Calculated properties

| formula | symmetry | theory | result |
|---|---|---|---|
| BiPaS4 | P2/m, #10 | r2SCAN+rVV10 | E_above_hull 38 meV per atom; E_coh per atom 4.81 eV per atom; calculated density 5.75 g cm⁻³; ΔH_f (incl. SOC) -1.138 eV per atom |
| Li4CoSnO6 | C2 | r2SCAN+U | E_above_hull 19 meV per atom; calculated density 4.64 g cm⁻³; ΔH_f (incl. SOC) -1.887 eV per atom |
| NaTiVCl6 | C2/c, #15 | r2SCAN+U | E_above_hull 0.0 meV per atom; calculated density 2.61 g cm⁻³ |
| Mo(S2O5)(SO4) | Cc, #9 | r2SCAN+U | E_above_hull 66 meV per atom; calculated density 2.88 g cm⁻³ |
| Sr3Si2 | P4/mbm, #127 | r²SCAN | E_above_hull 83 meV per atom; E_coh per atom 3.36 eV per atom; calculated density 3.33 g cm⁻³ |
| olivine-type Mg2SiS4 | - | r²SCAN | E_above_hull 0.0 meV per atom; E_coh per atom 4.17 eV per atom; calculated density 2.43 g cm⁻³ |
| Rb3CeU2Te6 | C2/m, #12 | r2SCAN+rVV10 | E_above_hull 0.0 meV per atom; E_coh per atom 4.21 eV per atom; calculated density 5.76 g cm⁻³; ΔH_f (incl. SOC) -1.360 eV per atom |
| Tl4MnPu3O12 | Im-3m | r²SCAN | E_above_hull 175 meV per atom; E_coh per atom 4.81 eV per atom; calculated density 9.80 g cm⁻³; ΔH_f (incl. SOC) -2.073 eV per atom |